{"compound": "Na3SbS4", "space_group": "I-43m", "system": "mobile electrons", "method": "r2SCAN with spin–orbit coupling", "maximum PF/τ at 300 K [×10¹⁰ W/(m K² s)]": 8.5, "maximum PF/τ at 600 K [×10¹⁰ W/(m K² s)]": 16, "maximum PF/τ at 900 K [×10¹⁰ W/(m K² s)]": 18}
{"compound": "Mg2SnS4", "space_group": "Pnma", "system": "electrons", "method": "HSE06 with spin–orbit coupling", "maximum PF/τ at 300 K [×10¹⁰ W/(m K² s)]": 13, "maximum PF/τ at 600 K [×10¹⁰ W/(m K² s)]": 24, "maximum PF/τ at 900 K [×10¹⁰ W/(m K² s)]": 30}
{"compound": "RhY2SbO7", "space_group": "Imma", "system": "holes", "method": "HSE06 with spin–orbit coupling", "maximum PF/τ at 300 K [×10¹⁰ W/(m K² s)]": 5.2, "maximum PF/τ at 600 K [×10¹⁰ W/(m K² s)]": 12, "maximum PF/τ at 900 K [×10¹⁰ W/(m K² s)]": 16}
{"compound": "Tb-Cu-In compound TbCu4In", "space_group": "F-43m", "system": "holes", "method": "HSE06", "maximum S²σ/τ at 300 K for abs(S) ≥ 100 μV/K [×10¹⁰ W/(m K² s)]": 39}
{"compound": "CsNaTe (cesium sodium telluride)", "space_group": "P4/nmm", "system": "mobile electrons", "method": "HSE06 with spin–orbit coupling", "maximum S²σ/τ at 600 K for abs(S) ≥ 100 μV/K [×10¹⁰ W/(m K² s)]": 5.4, "maximum S²σ/τ at 900 K for abs(S) ≥ 100 μV/K [×10¹⁰ W/(m K² s)]": 13}
{"compound": "GaBa2SbO", "space_group": "P21/m", "system": "holes", "method": "HSE06 with spin–orbit coupling", "maximum PF/τ at 300 K [×10¹⁰ W/(m K² s)]": 8.8, "maximum PF/τ at 600 K [×10¹⁰ W/(m K² s)]": 18, "maximum PF/τ at 900 K [×10¹⁰ W/(m K² s)]": 25}
{"compound": "half-Heusler RhZrSb", "system": "holes", "method": "HSE06 with spin–orbit coupling", "maximum S²σ/τ at 300 K for abs(S) ≥ 100 μV/K [×10¹⁰ W/(m K² s)]": 8.7, "maximum S²σ/τ at 600 K for abs(S) ≥ 100 μV/K [×10¹⁰ W/(m K² s)]": 32}
{"compound": "ZnSrAsF", "space_group": "P4/nmm", "system": "holes", "method": "r2SCAN with spin–orbit coupling", "remark": "The undoped crystal's own electrons and holes change the coefficient by 10 μV/K or more up to 10¹⁸ per cm³ at 900 K, and the second set's often at heavier doping and lower temperature too. Those values hang on the gap, and on giving electrons and holes the same relaxation time. r2SCAN usually makes a gap too narrow. HSE06 gives these bands a gap of 1.42 eV", "maximum PF/τ at 300 K [×10¹⁰ W/(m K² s)]": 17, "maximum PF/τ at 600 K [×10¹⁰ W/(m K² s)]": 45, "maximum PF/τ at 900 K [×10¹⁰ W/(m K² s)]": 69}
{"compound": "TaAgTeO6", "space_group": "P-31c", "system": "holes", "method": "r2SCAN with spin–orbit coupling", "remark": "The undoped crystal's own electrons and holes change the coefficient by 10 μV/K or more up to 10¹⁹ per cm³ at 900 K, and the second set's often at heavier doping and lower temperature too. Those values, of which some even have their sign reversed, hang on the gap, and on giving electrons and holes the same relaxation time. r2SCAN usually makes a gap too narrow. HSE06 gives these bands a gap of 2.26 eV", "maximum PF/τ at 300 K [×10¹⁰ W/(m K² s)]": 17, "maximum PF/τ at 600 K [×10¹⁰ W/(m K² s)]": 24}
{"compound": "YAlC", "space_group": "Cmcm", "system": "electrons", "method": "HSE06 with spin–orbit coupling", "maximum PF/τ at 300 K [×10¹⁰ W/(m K² s)]": 1.4, "maximum PF/τ at 600 K [×10¹⁰ W/(m K² s)]": 3.8, "maximum PF/τ at 900 K [×10¹⁰ W/(m K² s)]": 5.5}
{"compound": "SrSnO3 (strontium tin oxide)", "space_group": "Imma", "system": "mobile electrons", "method": "HSE06 with spin–orbit coupling", "maximum PF/τ at 300 K [×10¹⁰ W/(m K² s)]": 2.3, "maximum PF/τ at 600 K [×10¹⁰ W/(m K² s)]": 6.6, "maximum PF/τ at 900 K [×10¹⁰ W/(m K² s)]": 12}
{"compound": "VSrAsO6", "space_group": "P-31c", "system": "holes", "method": "r2SCAN with spin–orbit coupling", "remark": "The holes are so heavy that they may hop rather than move in bands, which the calculation assumes", "maximum PF/τ at 300 K [×10¹⁰ W/(m K² s)]": 18, "maximum PF/τ at 600 K [×10¹⁰ W/(m K² s)]": 22, "maximum PF/τ at 900 K [×10¹⁰ W/(m K² s)]": 23}
{"compound": "Ba2MgH6 (barium magnesium hydride)", "space_group": "P-3m1", "system": "mobile electrons", "method": "r2SCAN with spin–orbit coupling", "maximum S²σ/τ at 300 K for abs(S) ≥ 100 μV/K [×10¹⁰ W/(m K² s)]": 11}
{"compound": "TlIn3F10 (thallium indium fluoride)", "space_group": "Pmma", "system": "mobile electrons", "method": "HSE06 with spin–orbit coupling", "maximum PF/τ at 300 K [×10¹⁰ W/(m K² s)]": 6.3, "maximum PF/τ at 600 K [×10¹⁰ W/(m K² s)]": 16, "maximum PF/τ at 900 K [×10¹⁰ W/(m K² s)]": 24}
{"compound": "spinel Al2ZnS4", "system": "holes", "method": "r2SCAN with spin–orbit coupling", "maximum PF/τ at 300 K [×10¹⁰ W/(m K² s)]": 42, "maximum PF/τ at 600 K [×10¹⁰ W/(m K² s)]": 77, "maximum PF/τ at 900 K [×10¹⁰ W/(m K² s)]": 99}
{"compound": "AgHg2AlSe4", "space_group": "I-42m", "system": "holes", "method": "HSE06 with spin–orbit coupling", "maximum PF/τ at 300 K [×10¹⁰ W/(m K² s)]": 14, "maximum PF/τ at 600 K [×10¹⁰ W/(m K² s)]": 37, "maximum PF/τ at 900 K [×10¹⁰ W/(m K² s)]": 53}
{"compound": "ordered Mg0.5Zn0.5O", "space_group": "P3m1", "system": "holes", "method": "r2SCAN with spin–orbit coupling", "maximum PF/τ at 300 K [×10¹⁰ W/(m K² s)]": 18, "maximum PF/τ at 600 K [×10¹⁰ W/(m K² s)]": 46, "maximum PF/τ at 900 K [×10¹⁰ W/(m K² s)]": 67}
{"compound": "marcasite-type RuSb2", "system": "holes", "method": "r2SCAN with spin–orbit coupling", "remark": "The undoped crystal's own electrons and holes change the coefficient by 10 μV/K or more up to 10¹⁸ per cm³ at 300 K, up to 10²⁰ at 600 K and up to 10²⁰ at 900 K, and the second set's often at heavier doping and lower temperature too. Those values hang on the gap, and on giving electrons and holes the same relaxation time. HSE06 gives these bands a gap of 0.52 eV", "maximum PF/τ at 300 K [×10¹⁰ W/(m K² s)]": 24, "maximum PF/τ at 600 K [×10¹⁰ W/(m K² s)]": 74, "maximum PF/τ at 900 K [×10¹⁰ W/(m K² s)]": 110}
{"compound": "SrTiN2", "space_group": "P4/nmm", "system": "electrons", "method": "r2SCAN with spin–orbit coupling", "remark": "The undoped crystal's own electrons and holes change the coefficient by 10 μV/K or more up to 10¹⁸ per cm³ at 900 K, and the second set's often at heavier doping and lower temperature too. Those values hang on the gap, and on giving electrons and holes the same relaxation time. r2SCAN usually makes a gap too narrow. HSE06 gives these bands a gap of 1.94 eV", "maximum PF/τ at 300 K [×10¹⁰ W/(m K² s)]": 7.2, "maximum PF/τ at 600 K [×10¹⁰ W/(m K² s)]": 14, "maximum PF/τ at 900 K [×10¹⁰ W/(m K² s)]": 19}
{"compound": "ScNbIr2Sb2 (scandium niobium iridium antimonide)", "space_group": "Pmn21", "system": "mobile electrons", "method": "HSE06 with spin–orbit coupling", "maximum PF/τ at 300 K [×10¹⁰ W/(m K² s)]": 6.5, "maximum PF/τ at 600 K [×10¹⁰ W/(m K² s)]": 18, "maximum PF/τ at 900 K [×10¹⁰ W/(m K² s)]": 27}
{"compound": "Ru-Al compound RuAl2", "space_group": "I4/mmm", "system": "mobile electrons", "method": "r2SCAN with spin–orbit coupling", "remark": "The undoped crystal's own electrons and holes change the coefficient by 10 μV/K or more up to 10²⁰ per cm³ at 300 K, up to 10²¹ at 600 K and up to 10²¹ at 900 K, and the second set's often at heavier doping and lower temperature too. Those values, of which some even have their sign reversed, hang on the overlap, and on giving electrons and holes the same relaxation time. HSE06 gives these bands a gap of 0.45 eV", "maximum S²σ/τ at 300 K for abs(S) ≥ 100 μV/K [×10¹⁰ W/(m K² s)]": 28}
{"compound": "In2C3N6", "space_group": "R-3c", "system": "mobile electrons", "method": "r2SCAN with spin–orbit coupling", "maximum PF/τ at 300 K [×10¹⁰ W/(m K² s)]": 4.7, "maximum PF/τ at 600 K [×10¹⁰ W/(m K² s)]": 13, "maximum PF/τ at 900 K [×10¹⁰ W/(m K² s)]": 23}
{"compound": "Mg3Se2S", "space_group": "Immm", "system": "holes", "method": "HSE06 with spin–orbit coupling", "maximum PF/τ at 300 K [×10¹⁰ W/(m K² s)]": 12, "maximum PF/τ at 600 K [×10¹⁰ W/(m K² s)]": 32, "maximum PF/τ at 900 K [×10¹⁰ W/(m K² s)]": 58}
{"compound": "CdCuAgSiTe4", "space_group": "I-4", "system": "mobile electrons", "method": "r2SCAN with spin–orbit coupling", "remark": "The undoped crystal's own electrons and holes change the coefficient by 10 μV/K or more up to 10¹⁸ per cm³ at 900 K, and the second set's often at heavier doping and lower temperature too. Those values hang on the gap, and on giving electrons and holes the same relaxation time. r2SCAN usually makes a gap too narrow. HSE06 gives these bands a gap of 0.96 eV", "maximum PF/τ at 300 K [×10¹⁰ W/(m K² s)]": 4.5, "maximum PF/τ at 600 K [×10¹⁰ W/(m K² s)]": 14, "maximum PF/τ at 900 K [×10¹⁰ W/(m K² s)]": 24}